Calculated properties

[r2SCAN+rVV10] KY3Te4 in R-3m: M_tot = 0.00 μB per formula unit
[hybrid DFT (HSE06)] CuAlI4 in I-4: M_tot = 0.00 μB per formula unit
[r2SCAN+rVV10] Cr2S2ClI in Pmm2: M_tot = 6.0 μB per formula unit
[HSE06+D3] Tl2S in P-3m1, trigonal: M_tot = 0.00 μB per formula unit